{"formula": "monoclinic yttrium(III) oxide", "measured": "refractive index = 1.97 (B-type, at 589 nm, only one index listed)", "xc": "r²SCAN", "absorption edge at α = 10 μm⁻¹ [eV]": 5.496, "R(589 nm) [%]": 11.79, "real part of the complex refractive index at 589 nm": 2.046, "extinction coefficient at 589 nm": 0.000, "real part of the complex refractive index at 193 nm": 2.645, "extinction coefficient at 193 nm": 0.550}
{"formula": "orthorhombic Y2Mo3O12 (yttrium molybdate)", "sg": "Pba2, orthorhombic", "case": "CB electrons", "xc": "r2SCAN + SOC", "maximum power factor per unit relaxation time (PF/τ) at room temperature [×10¹⁰ W/(m K² s)]": 4.6, "maximum power factor per unit relaxation time (PF/τ) at 600 K [×10¹⁰ W/(m K² s)]": 6.5, "maximum power factor per unit relaxation time (PF/τ) at 900 K [×10¹⁰ W/(m K² s)]": 6.6}
{"formula": "SrRhGa2", "sg": "R-3m", "xc": "r²SCAN", "ε″ (interband, 3 eV)": 4.1, "ε″ (interband, 5 eV)": 5.7}
{"formula": "wurtzite-derived Mg2SbN3", "case": "antisite Mg on the Sb sublattice", "xc": "HSE", "(0/-1) level relative to the valence band maximum [eV]": 1.92, "(0/-1) level's depth below the conduction band minimum [eV]": 0.78, "(-1/-2) level relative to the valence band maximum [eV]": 1.98, "(-1/-2) level's depth below the conduction band minimum [eV]": 0.72}
{"formula": "monoclinic InGa4Al3N8", "sg": "Pm, monoclinic", "case": "O dopant on a N site (site 3 of 8), substitution level 1/16", "xc": "r²SCAN", "cell length a [Å]": 5.570, "lattice constant b [Å]": 3.200, "cell parameter along the c axis [Å]": 10.42, "average distance from the impurity site to the 4 nearest atoms [Å]": 2.002, "lattice volume change on a per-atom basis [%]": 1.059}
{"formula": "orthorhombic Zr2TaIr3", "sg": "Immm, orthorhombic", "xc": "r²SCAN", "electric field gradient V_zz at Zr [×10²¹ V/m²]": 1.74, "asymmetry parameter of the electric field gradient at Zr": 0.86, "Zr quadrupolar coupling constant C_Q (absolute value) [MHz]": 7.39, "highest-frequency Zr NQR line [MHz]": 2.00, "electric field gradient V_zz at Ta [×10²¹ V/m²]": 11.0}
{"formula": "monoclinic Bi2InGaO6", "sg": "P21/c, monoclinic", "xc": "r²SCAN", "elastic stiffness constant C44 [GPa]": 77.4, "elastic stiffness constant C55 [GPa]": 74.6, "elastic stiffness constant C66 [GPa]": 55.0, "elastic stiffness constant C15 [GPa]": -3.9, "elastic stiffness constant C25 [GPa]": 1.6, "elastic stiffness constant C35 [GPa]": 15.3}
{"formula": "TlSe-type thallium monosulfide(101) surface", "case": "7.7 Å thick film", "xc": "GGA-PBEsol", "surface formation energy [J/m^2]": 0.42}
{"formula": "cubic Mo3Co", "sg": "Pm-3n, cubic", "case": "double counting: fixed, bands: r2scan, kelvin: 600", "xc": "r2SCAN+DMFT at 600 K with a fixed double counting, paramagnetic", "paramagnetic DMFT band gap [eV]": 0.0, "DMFT mass enhancement 1/Z": 1.38, "DMFT-calculated electronic heat capacity coefficient per f.u. [mJ/(mol K²)]": 19.2, "largest screened local moment along one axis from paramagnetic DMFT [Bohr magnetons]": 0.46, "largest single-axis instantaneous local moment from dynamical mean-field theory [Bohr magnetons]": 1.75}
{"formula": "tetragonal Mg2CdZn2Se5", "sg": "I-4m2, tetragonal", "case": "uniaxial ε_[100] = +3.6%, ε_⊥ = 0", "xc": "HSE", "theoretical electronic band gap [eV]": 2.34}
{"formula": "tetragonal NbRhGa2", "sg": "P4/mmm, tetragonal", "xc": "r²SCAN", "wavelength of the reflectance dip [nm]": 460, "reflectance at the local minimum of the reflection spectrum [%]": 45}
{"formula": "trigonal Ca3Mn2Cu2Sb4", "sg": "P-3m1, trigonal", "xc": "r²SCAN", "net spin moment [μ_B/atom]": 0.00}
{"formula": "monoclinic NiV(PO4)2", "sg": "P21/m, monoclinic", "xc": "HSE", "max abs(m) in Ni atomic spheres [Bohr magnetons]": 1.72, "max abs(m) in V atomic spheres [Bohr magnetons]": 0.78}
{"formula": "tetragonal Cd3ZnTe4", "sg": "I-42m, tetragonal", "case": "holes in the valence band", "xc": "HSE06 + SOC", "maximum power factor per unit relaxation time (PF/τ) at room temperature [×10¹⁰ W/(m K² s)]": 5.7, "maximum power factor per unit relaxation time (PF/τ) at 600 K [×10¹⁰ W/(m K² s)]": 16, "maximum power factor per unit relaxation time (PF/τ) at 900 K [×10¹⁰ W/(m K² s)]": 31}
{"formula": "V2Pd3", "sg": "I4/mmm", "xc": "rSCAN", "remark": "doubtful: it includes the strain energy of another functional's geometry", "heat of formation [eV atom⁻¹]": -0.23}
{"formula": "tetragonal SrZnCl4", "sg": "I41/a, tetragonal", "xc": "r2SCAN+rVV10 and r2SCAN", "conduction-band Fröhlich electron–phonon coupling constant": 3.28, "electron-polaron binding energy E_b [meV]": 82, "polaron mass for electrons [m₀]": 0.86, "hole polaron coupling constant (Froehlich alpha)": 8.08, "mean polar LO phonon energy [meV]": 24}
{"formula": "monoclinic NiGe2 (nickel digermanide)", "sg": "C2/m, monoclinic", "xc": "r²SCAN", "near-Fermi-level density of states (DOS, window half-width ≈ 0.2 eV) [states/eV per atom]": 0.313}
{"formula": "La3Ni2Si2N3", "sg": "I4/mmm", "xc": "r²SCAN", "ε″ (interband, 0.5 eV)": 6.1, "ε″ (interband, 0.75 eV)": 2.8, "ε″ (interband, 1 eV)": 3.1, "ε″ (interband, 1.25 eV)": 2.8, "ε″ (interband, 1.5 eV)": 5.5, "ε″ (interband, 2 eV)": 5.3}
{"formula": "monoclinic Ca5PuTe6", "sg": "C2/m, monoclinic", "xc": "HSE", "theoretical smallest direct band-gap energy E_g,dir [eV]": 0.36}
{"formula": "rhombohedral K3SbSe4 (potassium tetraselenoantimonate)", "sg": "R3c, rhombohedral", "xc": "r2SCAN+rVV10", "n-type DOS effective mass [m₀]": 0.72, "N_c at room temperature [cm^-3]": 1.5e+19, "ΔE to next CB [eV]": 0.23, "hole eff. mass [m₀]": 1.6, "DOS effective mass m*_DOS (holes) [m₀]": 2.5, "effective density of states in the valence band at room temperature [cm^-3]": 1e+20}
{"formula": "Pna21 MgGeN2(100)/I-42d CuAlS2(103) junction", "xc": "r2SCAN+rVV10", "W_sep [J/m^2]": 1.62, "minimum interfacial distance [Å]": 1.76, "dipole-induced potential shift at the interface [eV]": -1.81}
{"formula": "monoclinic Pb2GeS4", "sg": "P21/c, monoclinic", "xc": "r2SCAN+rVV10", "bulk-to-shear modulus ratio": 2.27, "v_l [km s⁻¹]": 2.81, "shear sound velocity [km s⁻¹]": 1.48, "average sound velocity [km s⁻¹]": 1.66, "Debye temperature [K]": 168, "amorphous limit of the lattice thermal conductivity [W m⁻¹ K⁻¹]": 0.37}
{"formula": "InSbSe", "sg": "Cm", "case": "sheet, 2 layers", "xc": "HSE06+D3", "cleavage energy E_cl [J/m^2]": 0.20}
{"formula": "trigonal Bi4SiSe7", "sg": "P-3m1, trigonal", "xc": "r2SCAN + SOC", "remark": "The undoped crystal's own electrons and holes change the coefficient by 10 μV/K or more up to 10¹⁹ per cm³ at 300 K, up to 10²⁰ at 600 K and up to 10²¹ at 900 K, and the second set's often at heavier doping and lower temperature too. Those values, of which some even have their sign reversed, hang on the gap, and on giving electrons and holes the same relaxation time. r2SCAN usually makes a gap too narrow. HSE06 gives these bands a gap of 0.22 eV", "Seebeck tensor component S_aa at room temperature without doping [uV/K]": -138, "Seebeck tensor component S_aa at 600 K without doping [uV/K]": -99, "Seebeck tensor component S_aa at 900 K without doping [uV/K]": -97}